DFT results

formula; space group; method; net magnetisation per formula unit [μB]
MoTl2KF6; Fm-3m, #225; r2SCAN+U; 3.0